DFT results

Compound, Symmetry, Functional, Depth of the monolayer valence band maximum below the vacuum level [eV], Monolayer electron affinity [eV], Monolayer thickness excluding van der Waals radii [Å], Interlayer d-spacing of the bulk [Å], "d_min (interlayer, atom to atom) [Å]"
CaSn2F6, "P-1, No. 2", r2SCAN+rVV10, 6.18, 1.84, 7.05, 9.27, 2.60
Tl4LaF7, "C2/m, No. 12", r2SCAN+rVV10, 5.95, 1.78, 5.92, 6.22, 2.86